crystal	space group	system	functional	remark	result
HfTi2Pt4Sb4	I-42m	(001) surface, ending in half a plane of Pt over Sb, from the bulk band edges	DFT (r2SCAN)	-	E_vac − E_VBM 4.71 eV
MgB₂(0001) (P6/mmm) on top of ThO₂(111) (Fm3̄m)	-	-	r2SCAN+rVV10	this method failed a lab check: work of separation	interfacial work of separation 1.16 J/m^2
C₂In₁₂NP₃	P1	+2.4% (001) biaxial strain, out-of-plane dimension fixed	hybrid DFT (HSE06)	-	density of states within about 0.4 eV of the Fermi energy 0.225 states/eV per atom; ΔE vs. the undeformed cell 9.323 meV/atom; average in-plane stress (tensile positive) 2.791 GPa
Ca2GeB2O7	P-421m	-	r2SCAN shifted to the HSE06 gap	-	direct absorption edge (α = 1 μm⁻¹) 6.61 eV; theoretical onset energy in excess of the band gap Eg 0.16 eV; direct absorption edge (α = 10 μm⁻¹) 7.19 eV; direct absorption coefficient at 589 nm 0.00 per μm; maximum theoretical PV efficiency for a 0.5-micrometer-thick absorber (direct absorption only) 0.0 %
lead zirconium titanium oxide (Pb₂ZrTiO₆)	R3m	substitutional Ni impurity at the Ti site	r2SCAN with HSE06 band edges	-	zero-phonon transition energy for electron capture by the q = -1 defect 2.78 eV; Franck–Condon relaxation energy on electron trapping by the -1 charge state 1.05 eV; mean energy of the phonons coupled to electron capture by a center of charge -1 69 meV; emission peak energy for radiative electron capture in charge state -1 1.73 eV; emission FWHM at room temperature for electron capture in charge state -1 0.68 eV
intermetallic Sr₅Sn₂Bi₂	Cmce	-	r2SCAN+rVV10	-	E_form -0.94 eV per atom
cesium gold bromide (Cs₃Au₂Br₁₁)	P2₁/c	(010)-oriented surface, outermost layer Br, subsurface Cs	r2SCAN+rVV10	-	outward relaxation of surface Br atoms relative to the slab center 0.77 Å
Br₆LiRbTe	P312	lattice fixed to that of RbLiTeCl₆	DFT (r2SCAN)	-	softest optical mode frequency at q = 0 (negative if unstable) 30.64 1/cm; average ε∞ 3.944; zero-frequency electronic refractive index (directional average) 1.986; optical anisotropy Δn (ne − no) -0.205
beryllium mercury zinc sulfide (BeHg₂Zn₂S₅)	R3m	-	DFT (PBEsol)	-	E_form -0.55 eV per atom
intermetallic Sr₂ZnGa₄Al₃	P4̄m2	-	DFT (r2SCAN)	-	plasma energy ħω_p 4.40 eV; root-mean-square Fermi velocity 8.68 ×10⁵ m/s; bulk resistivity × electron mean free path 23.8 ×10⁻¹⁶ Ω m²; smallest principal plasma frequency 2.31 eV; largest principal plasma frequency 5.13 eV; resistivity scaling figure of merit ρλ for the best axis 18.1 ×10⁻¹⁶ Ω m²
scandium aluminum oxide (Sc₃AlO₆)	R3̄	-	DFT (r2SCAN)	-	degree of flatness of the equilibrium particle shape 1.01; degree of elongation of the equilibrium particle shape 1; formation energy at a particle size of 5 nm -3.584 eV per atom
barium lanthanum nickel selenide (BaLaNiSe₃)	Cmcm	-	r2SCAN+rVV10 shifted to the HSE06 gap	-	long-wavelength refractive index 2.61; ε_inf 6.79; index of refraction at 589 nm 2.38; birefringence in the long-wavelength limit 0.160; birefringence (λ = 589 nm) 0.618; direct absorption edge (α = 1 μm⁻¹) 1.71 eV
AgF₂O₂P	C2/c	-	DFT (r2SCAN)	-	average Ag Bader charge 0.75 e; average P Bader charge 3.90 e; average O Bader charge -1.50 e; average F Bader charge -0.83 e
barium magnesium phosphide (Ba₂Mg₂P₃)	C2/m	at a temperature of 300 K	r2SCAN+rVV10	-	100 × F_cubic/F_harmonic at classical thermal displacements 19; four-phonon share of heat-carrying phonon scattering in per cent 6; coherence contribution to lattice thermal conductivity in percent 5
C6H5Br3Se	C2/c	-	r2SCAN+rVV10	-	energy separation between the two highest valence bands 0.08 eV
lithium neptunium chloride (LiNpCl₆)	R3̄	-	r2SCAN+rVV10	-	magnetic moment 0.25 μB per atom
Ca(BC₄N₄)₂·3H₂O	P1̄	-	r2SCAN+rVV10	-	B 2p PDOS per atom integrated over occupied states 2.3; barycentre of the filled part of the B 2p band referenced to the valence band edge Ev -5.33 eV; C 2p PDOS per atom integrated over occupied states 2.5; barycentre of the filled part of the C 2p band referenced to the valence band edge Ev -2.62 eV; O 2p PDOS per atom integrated over occupied states 5.1; barycentre of the filled part of the O 2p band referenced to the valence band edge Ev -2.63 eV
radium lead oxide (Ra₂PbO₄)	I4/mmm	-	DFT (r2SCAN)	-	mean Bader basin volume V_Bader of Ra 28.2 Å^3; mean Bader basin volume V_Bader of Pb 13.3 Å^3; mean Bader basin volume V_Bader of O 15.4 Å^3
zirconium platinum germanide (Zr₂PtGe₂)	C2/m	(100)-oriented surface, 8.9 Å thick film	DFT (PBEsol)	-	density of states within about 0.2 eV of the Fermi energy 0.710 states/eV per atom
AcCmN₂	R3̄m	-	DFT (r2SCAN)	-	site-projected magnetic moment of curium 6.56 Bohr magnetons; site-resolved magnetic moment (N) -0.10 Bohr magnetons
Ag₂CdGeS₂Te₂	Fmm2	-	hybrid DFT (HSE06)	-	theoretical direct band gap 0.662 eV
cesium sodium magnesium oxide (CsNaMgO₂)	C2/c	(001)-oriented surface, 9.7 Å thick film	DFT (r2SCAN)	-	E_vac − E_VBM 3.26 eV
CoSi₂ contact on Si(110), with In segregation	-	-	DFT (r2SCAN)	-	energy per unit interface area 1.24 J/m^2
intermetallic NaAu	Cmcm	-	optB88-vdW	-	density of states within about 0.2 eV of the Fermi energy 0.252 states/eV per atom; Fermi velocity averaged over the Fermi surface 10.74 10⁵ m/s